Computed values

When CuFeMgAs2 (P3m1) is calculated with r2SCAN meta-GGA, the magnetic moment is 0.0 μB per atom.
When Ge5P6Se5 (Pm) is calculated with r²SCAN+rVV10, the magnetic moment is 0.0 μB per atom.
When Fe2Cu4Y2Sr4O15 (Fmmm) is calculated with r²SCAN+U, the magnetic moment is 0.0 μB per atom.
When C30H18F12N6P2RhS6 (C2/m) is calculated with r²SCAN+rVV10, the magnetic moment is 0.0 μB per atom.
We ran HSE06 hybrid DFT on Sr6La2Al5Ta3O24 (R-3m) and found that its magnetic moment is 0.0 μB per atom.
We ran r²SCAN+rVV10 on TcAg3Cl7 (Cm) and found that its magnetic moment is 0.0 μB per atom.
We ran WC on Ni4Pt4Ta (I4/mmm) and found that its magnetic moment is 0.1 μB per atom.
When Cr4MnCaSe8 (F-43m) (+1% uniaxial deformation along [111], cell otherwise fixed) is calculated with DFT-LDA, the magnetic moment is 1.2 μB per atom.
When ZnAu2Mn (Fm-3m) is calculated with r2SCAN meta-GGA, the magnetic moment is 1.1 μB per atom. In the lab, ZnAu2Mn (B2, Pm-3m) shows a saturation moment per atom of 1.15 μB.
We ran r2SCAN meta-GGA on Ta5Ti7C9 (Cm) and found that its magnetic moment is 0.0 μB per atom.
When FeNi2SbO6 (R3) is calculated with r²SCAN+U, the magnetic moment is 0.0 μB per atom.
We ran r²SCAN+U on RbFe(SeO3)(SeO4) (R-3m) and found that its magnetic moment is 0.0 μB per atom.
We ran r2SCAN meta-GGA on Eu2Si (Pnma) and found that its magnetic moment is 4.7 μB per atom.
When C4H6NiO6 (P2_1/c) is calculated with r²SCAN+U+rVV10, the magnetic moment is 0.0 μB per atom.
We ran SCAN on MnRbSb (P4/nmm) and found that its magnetic moment is 0.0 μB per atom.
We ran r²SCAN+U+rVV10 on OsFe2Br8 (C2/m) and found that its magnetic moment is 0.5 μB per atom.